Crystal; Functional; Unit-cell volume [Å³]; Number of atoms in the cell
Al (aluminum); DFT (r2SCAN); 63.64; 4
orthorhombic bismuth chromite; hybrid DFT (HSE06); 230.8; 20